Calculated properties

At the SG4 level, ZnSrBaTeO₆ in Cm, no. 8 shows a CBM effective mass of 0.26 mₑ.
According to rVV10, TiZrSeTe3 in P3m1 (on the lattice of TiMoSeTe3) has a lowest zone-center optical phonon frequency (negative if imaginary) of 21.04 cm^-1.
According to r2SCAN meta-GGA, the neutral O interstitial (Oᵢ) in PtNb in P4/mmm, no. 123 (32-atom cell) has a DOS within ~0.4 eV of EF of 0.586 states/eV per atom.
According to r2SCAN+rVV10 and r2SCAN, vacancy-ordered double perovskite Cs2SnBr6 in Fm-3m has an effective LO phonon energy ħω_LO of 15 meV.
According to r2SCAN with spin–orbit coupling, conduction-band electrons in ordered Cd₀.₂₅Zn₀.₇₅Se in P-4m2, no. 115 has a S (900 K, doping 1e+18 cm⁻³) of -373 μV K⁻¹, a S (900 K, doping 1e+19 cm⁻³) of -188 μV K⁻¹ and a S (900 K, doping 1e+20 cm⁻³) of -65 μV K⁻¹.
At the r2SCAN meta-GGA level, Ga₂NiZr₆ in P-62m, no. 189 shows a mass density of 6.90 g/cm3, a signed distance to the hull of all other phases (positive above) of 11 meV atom⁻¹, an E_coh per atom of 5.38 eV atom⁻¹ and a density of states at the Fermi level of 1.04 per eV per atom.
According to r2SCAN+rVV10 with HSE06 band edges, R-3c IrF3(10-14) on Fd-3m Ge(110) has a valence band offset Ev(IrF₃) − Ev(Ge) of -0.83 eV and a conduction band offset Ec(IrF₃) − Ec(Ge) of 1.73 eV.
At the r2SCAN meta-GGA level, ZnNi₄Ca₂P₃ in P-4m2, no. 115 shows a Drude plasma energy ħΩ_p of 4.13 eV, a root-mean-square Fermi velocity of 4.18 ×10⁵ m/s, a product of electrical resistivity ρ and carrier mean free path λ of 12.8 ×10⁻¹⁶ Ω m², a minimum plasma frequency of 3.40 eV, a plasma frequency along the direction where it is highest of 4.45 eV and a ρλ along the most favorable axis of 10.9 ×10⁻¹⁶ Ω m².
According to TM, IrPtGe2Si2 in R-3m (+2.4% biaxial strain in the (0001) plane) has a DOS within ~0.2 eV of EF of 0.243 states/eV per atom.
At the r2SCAN meta-GGA level, In5GaBi in P4/mmm shows an E_f of 0.06 eV atom⁻¹.
According to r2SCAN+U, CrVF6 in R-3 (at 600 K) has a median heat-carrier MFP of 11 nm, a median speed of heat-carrying phonons of 3.7 km/s and a median lifetime of heat-carrying phonons of 3.0 ps.
According to r2SCAN meta-GGA, Ru₂MnMgC in P4/mmm, no. 123 has a Mn 3d partial density of states at the Fermi level per eV per Mn atom of 0.44, a Ru 4d partial density of states at the Fermi level per eV per Ru atom of 1.08 and a C 2p partial density of states at the Fermi level per eV per C atom of 0.10.